Crystal & Space group & System & Functional & BE relative to the VBM [eV] \\
\hline
Al$_{4}$Sb$_{3}$As & P-43m, No. 215 & Al 2p3/2 core level & HSE06 & 72.93 \\